Calculated properties

With r²SCAN+rVV10, we obtain for LaY6Se8 (space group No. 225) a Vzz(La) of 0.00 ×10²¹ V/m², a Vzz(Y) of -1.22 ×10²¹ V/m² and an EFG asymmetry (Y) of 0.96. With r2SCAN, we obtain for La2HgC2 (space group No. 15) a Vzz(La) of 6.28 ×10²¹ V/m², an EFG asymmetry (La) of 0.30, a magnitude of e²qQ/h at the La site of 31.3 MHz, a La NQR frequency ν_NQR (highest line) of 6.64 MHz, a Vzz(C) of -4.84 ×10²¹ V/m² and an EFG asymmetry (C) of 0.10. Calculations on ZnSi2P3 (space group No. 44) with r2SCAN yield a Vzz(Zn) of -1.44 ×10²¹ V/m², an EFG asymmetry (Zn) of 0.30, a magnitude of e²qQ/h at the Zn site of 4.26 MHz, a Zn NQR frequency ν_NQR (highest line) of 1.26 MHz, a Vzz(Si) of 1.57 ×10²¹ V/m² and an EFG asymmetry (Si) of 0.87. Calculations on Rb2FeIF6 (space group No. 139) with r²SCAN+U yield a Vzz(Rb) of 0.61 ×10²¹ V/m², an EFG asymmetry (Rb) of 0.00, a magnitude of e²qQ/h at the Rb site of 1.98 MHz, a Rb NQR frequency ν_NQR (highest line) of 0.990 MHz, a Vzz(Fe) of 11.6 ×10²¹ V/m² and an EFG asymmetry (Fe) of 0.00. Calculations on Ti4GeC2Bi (space group No. 187) with r2SCAN yield a Vzz(Bi) of -58.9 ×10²¹ V/m², an EFG asymmetry (Bi) of 0.00, a magnitude of e²qQ/h at the Bi site of 601 MHz and a Bi NQR frequency ν_NQR (highest line) of 100 MHz. With r²SCAN+U+rVV10, we obtain for Fr2VBr6 (space group I4/mmm) a Vzz(Fr) of -3.19 ×10²¹ V/m², an EFG asymmetry (Fr) of 0.37, a Vzz(V) of 9.11 ×10²¹ V/m², an EFG asymmetry (V) of 0.05, a magnitude of e²qQ/h at the V site of 11.5 MHz and a V NQR frequency ν_NQR (highest line) of 2.45 MHz. Calculations on BaAu10Bi (space group Pmmm) with r2SCAN yield a Vzz(Ba) of 8.07 ×10²¹ V/m², an EFG asymmetry (Ba) of 0.20, a magnitude of e²qQ/h at the Ba site of 46.1 MHz, a Ba NQR frequency ν_NQR (highest line) of 23.2 MHz, a Vzz(Bi) of -25.9 ×10²¹ V/m² and an EFG asymmetry (Bi) of 0.19. Calculations on BiIn3Se6 (space group No. 11) with r²SCAN+rVV10 yield a Vzz(Bi) of -17.5 ×10²¹ V/m², an EFG asymmetry (Bi) of 0.03, a magnitude of e²qQ/h at the Bi site of 179 MHz and a Bi NQR frequency ν_NQR (highest line) of 29.7 MHz. Calculations on CoCr3Te8 (space group C2/m) with r²SCAN+rVV10 yield a Vzz(Co) of 0.73 ×10²¹ V/m², an EFG asymmetry (Co) of 0.15, a magnitude of e²qQ/h at the Co site of 7.40 MHz and a Co NQR frequency ν_NQR (highest line) of 1.58 MHz. Calculations on PbSn3S4 (space group No. 6) with r²SCAN+rVV10 yield a Vzz(Pb) of -15.9 ×10²¹ V/m² and an EFG asymmetry (Pb) of 0.38. With r2SCAN, we obtain for Rb2SiF6 (space group Fm-3m) a Vzz(Rb) of 0.00 ×10²¹ V/m², a Vzz(Si) of 0.00 ×10²¹ V/m², a Vzz(F) of 10.9 ×10²¹ V/m² and an EFG asymmetry (F) of 0.00. With r2SCAN, we obtain for Hf2Ni4ZnIn (space group No. 164) a Vzz(Hf) of -11.1 ×10²¹ V/m², an EFG asymmetry (Hf) of 0.00, a magnitude of e²qQ/h at the Hf site of 907 MHz, a Hf NQR frequency ν_NQR (highest line) of 194 MHz, a Vzz(Zn) of 7.94 ×10²¹ V/m² and an EFG asymmetry (Zn) of 0.00. With r2SCAN, we obtain for La3Zn2Al9 (space group No. 71) a Vzz(Zn) of 1.43 ×10²¹ V/m², an EFG asymmetry (Zn) of 0.93, a magnitude of e²qQ/h at the Zn site of 4.21 MHz and a Zn NQR frequency ν_NQR (highest line) of 1.13 MHz. Calculations on Cs3In2Br9 (space group P63/mmc) with r²SCAN+rVV10 yield a Vzz(In) of 4.44 ×10²¹ V/m², an EFG asymmetry (In) of 0.00, a magnitude of e²qQ/h at the In site of 83.0 MHz and an In NQR frequency ν_NQR (highest line) of 13.8 MHz. Calculations on Cu6Zn8Al (space group No. 148) with r2SCAN yield a Vzz(Cu) of -1.64 ×10²¹ V/m², an EFG asymmetry (Cu) of 0.42, a magnitude of e²qQ/h at the Cu site of 8.73 MHz, a Cu NQR frequency ν_NQR (highest line) of 4.49 MHz, a Vzz(Al) of 4.31 ×10²¹ V/m² and an EFG asymmetry (Al) of 0.00. With r2SCAN, we obtain for CsTiON (space group No. 29) a Vzz(N) of 0.91 ×10²¹ V/m², an EFG asymmetry (N) of 0.44, a magnitude of e²qQ/h at the N site of 0.450 MHz and a N NQR frequency ν_NQR (highest line) of 0.387 MHz. Calculations on AcVAsO6 (space group No. 149) with r²SCAN+U yield a Vzz(As) of -0.07 ×10²¹ V/m², an EFG asymmetry (As) of 0.73, a magnitude of e²qQ/h at the As site of 0.523 MHz, an As NQR frequency ν_NQR (highest line) of 0.284 MHz, a Vzz(O) of 7.62 ×10²¹ V/m² and an EFG asymmetry (O) of 0.36. With r²SCAN+U, we obtain for CsTlUCl6 (space group No. 163) a Vzz(Cl) of 4.63 ×10²¹ V/m², an EFG asymmetry (Cl) of 0.45, a magnitude of e²qQ/h at the Cl site of 9.15 MHz and a Cl NQR frequency ν_NQR (highest line) of 4.73 MHz. With r2SCAN, we obtain for La2HfO5 (space group No. 63) a Vzz(La) of -14.5 ×10²¹ V/m², an EFG asymmetry (La) of 0.95, a magnitude of e²qQ/h at the La site of 72.2 MHz, a La NQR frequency ν_NQR (highest line) of 13.9 MHz, a Vzz(Hf) of 19.4 ×10²¹ V/m² and an EFG asymmetry (Hf) of 0.94. Calculations on Ga5AlSn (space group P4/mmm) with r2SCAN yield a Vzz(Al) of -0.44 ×10²¹ V/m², an EFG asymmetry (Al) of 0.00, a magnitude of e²qQ/h at the Al site of 1.56 MHz, an Al NQR frequency ν_NQR (highest line) of 0.469 MHz, a Vzz(Sn) of -1.98 ×10²¹ V/m² and an EFG asymmetry (Sn) of 0.00. With r²SCAN+rVV10, we obtain for NaBiHgCl6 (space group No. 163) a Vzz(Na) of 0.057 ×10²¹ V/m², an EFG asymmetry (Na) of 0.00, a magnitude of e²qQ/h at the Na site of 0.142 MHz, a Na NQR frequency ν_NQR (highest line) of 0.071 MHz, a Vzz(Bi) of 3.70 ×10²¹ V/m² and an EFG asymmetry (Bi) of 0.00. Calculations on CaAgAuSi2 (space group I-4m2) with r2SCAN yield a Vzz(Si) of 0.87 ×10²¹ V/m². Calculations on MnRhZn (space group No. 8) with r2SCAN yield a Vzz(Mn) of 1.32 ×10²¹ V/m², an EFG asymmetry (Mn) of 0.37, a magnitude of e²qQ/h at the Mn site of 10.6 MHz, a Mn NQR frequency ν_NQR (highest line) of 3.09 MHz, a Vzz(Rh) of -5.44 ×10²¹ V/m² and an EFG asymmetry (Rh) of 0.39. With r2SCAN, we obtain for LiLu2IrO6 (space group No. 14) a Vzz(Li) of 0.096 ×10²¹ V/m², a magnitude of e²qQ/h at the Li site of 0.093 MHz, a Li NQR frequency ν_NQR (highest line) of 0.047 MHz, a Vzz(Lu) of -21.3 ×10²¹ V/m² and an EFG asymmetry (Lu) of 0.84.